Formula & Symmetry & Method & Result \\
\hline
beta-Y(BH$_4$)$_3$ & - & r2SCAN & electron Frohlich coupling 2.77; electron polaron binding 174 meV; electron polaron mass 1.5 m_e; hole Frohlich coupling 3.13; hole polaron binding 198 meV; hole polaron mass 2.7 m_e \\
orthorhombic potassium gold germanide (K$_3$AuGe$_4$) & Pmmn, #59 & r2SCAN & hole mass (harmonic mean over directions) 0.493 m_e \\